NiCoS4 [P2_1/c]
functional: DFT-r2SCAN
volume of the conventional unit cell (12 atoms): 176.4 Å³

Pd2AuIn4Ga2 [C2/m]
functional: DFT-r2SCAN
conventional cell volume: 739.4 Å³
number of atoms in the cell: 36
volume per atom: 20.54 Å³

Ba2Pd6GaAs [R-3m]
functional: MACE-MPA-0 (machine-learned potential)
unit cell volume (hexagonal axes, 30 atoms): 680.4 Å³

ordered Mg0.5Zn0.5O [P4/mmm]
functional: DFT-r2SCAN
conventional cell volume: 38.12 Å³
number of atoms in the cell: 4
volume per atom: 9.531 Å³